DFT results

intermetallic Os2Rh (No. 63) / PBE / magnetic moment 0.00 μB/formula unit